DFT results

rhombohedral CoSc2CrO6 (No. 146) | DFT-PBE | total spin moment per formula unit: 3.0 μB